Computed values

r²SCAN+U predicts that CaAgVO4 (Pnma) has a cell volume of 388.4 Å³, a number of formula units Z of 4 and a volume per atom of 13.87 Å³. PBEsol gives V4NbCN4 (R3m) a volume of the conventional unit cell (hexagonal axes, 30 atoms) of 268.7 Å³. r²SCAN+U predicts that LiVF4 (P21/c, no. 14) has a cell volume V (Z = 2) of 130.3 Å³. r²SCAN gives Sc2GaTe (P21/m) a cell volume V of 179.8 Å³ and a number of atoms in the cell of 8. r²SCAN predicts that Ag5SbO4Se (P4/nmm, no. 129) has a unit cell volume of 380.9 Å³ and a number of formula units Z of 2. r²SCAN predicts that yttrium oxytelluride (Y2O2Te) (I4/mmm, no. 139) has a cell volume V (Z = 2) of 191.9 Å³. r²SCAN+rVV10 predicts that ScAgCd (I4mm) has a cell volume of 117.2 Å³ and a number of formula units Z of 2. r²SCAN+rVV10 gives Ba3ZnGa (Cmcm, no. 63) a unit cell volume (Z = 4) of 773.2 Å³.